DFT results

| Formula | Space group | Method | Theoretical band gap [eV] |
|---|---|---|---|
| hexagonal SrLa3Rh | #194 | DFT-r2SCAN | 0.00 |
| tetragonal Ag2BeSnSe4 | #82 | DFT-HSE06 | 1.43 |
| tetragonal SrLiSeF | #129 | LC-ωPBE | 8.92 |
| monoclinic Ca2AlTiO6 | #14 | DFT-HSE06 | 0.00 |
| AgCuSiTe3 | Cc | DFT-r2SCAN | 0.77 |
| cubic UCo4Al | #216 | HISS | 0.00 |
| KB6 | Pm-3m | HSE06+D3 | 0.00 |
| BeMgGe2P4 | I-4 | DFT-HSE06 | 1.96 |
| monoclinic ZrSnPt2S8 | #12 | DFT-HSE06 | 1.44 |
| monoclinic Rb3Nb2AsSe11 | #9 | r²SCANh | 2.02 |
| orthorhombic Y3ThN4 | #65 | DFT-r2SCAN | 0.00 |
| monoclinic BaSr3Zn | #12 | DFT-r2SCAN | 0.00 |